First-principles data

At the PET-MAD-S 1.6 (machine-learned potential) level, hexagonal Rb2CdHgSb2 (P-6m2) shows a lowest optical phonon at the zone centre (negative if imaginary) of 32.41 cm⁻¹.

At the r²SCAN+rVV10 level, monoclinic Al2Ge2O7(100) covered by cubic Cu(100) (remark: this method failed a lab check: work of separation) shows a work of separation of 0.742 J/m².

According to DFT-r2SCAN, tetragonal MnIr3 (I4/mmm) (remark: metallic, and in good metals electrons carry most of the heat) has a bulk over shear modulus of 1.70, a longitudinal sound speed of 5.21 km/s, a transverse sound speed of 2.99 km/s, a mean sound speed of 3.32 km/s, a Debye temperature of 411 K and a minimum lattice thermal conductivity of 1.1 W/(m K).

At the DFT-r2SCAN level, L10 TiGa (P4/mmm) (remark: without LO-TO splitting) shows a highest zone-center phonon of 271 cm⁻¹.

At the r²SCAN+rVV10 level, CsCl-type TlBr (Pm-3m) shows an energy above hull of 0.0 meV/atom, a cohesive energy of 2.87 eV/atom, a density of 7.68 g/cm³ and a formation energy with spin-orbit coupling of -0.868 eV/atom. Experiment gives it a cohesive energy of 111.5 kcal/mol (CsCl type), a density of 7.453 g/cm³ (CsCl type, powder, 301 K, X-ray diffraction) and a formation enthalpy of -173.2 kJ/mol (298.15 K).

According to r²SCAN with spin–orbit coupling, electrons in InAl11O17 (P63/mmc) has a Seebeck coefficient at 900 K (doping 1e+18 per cm³) of -734 μV/K, a Seebeck coefficient at 900 K (doping 1e+19 per cm³) of -535 μV/K, a Seebeck coefficient at 900 K (doping 1e+20 per cm³) of -336 μV/K and a Seebeck coefficient at 900 K (doping 1e+21 per cm³) of -134 μV/K.

At the DFT-r2SCAN level, Cr4AlSi (P4/mmm) shows a density of 5.80 g/cm³.

At the r²SCAN+rVV10 level, amorphous C76O10Si14 (ρ = 2.637 g/cm³) (remark: a learned potential made the glass) shows a Cahill-Pohl minimum thermal conductivity at 300 K of 1.8 W/(m K), a Cahill-Pohl minimum thermal conductivity at high temperature of 3.1 W/(m K), a longitudinal speed of sound of 11.1 km/s and a transverse speed of sound of 6.58 km/s.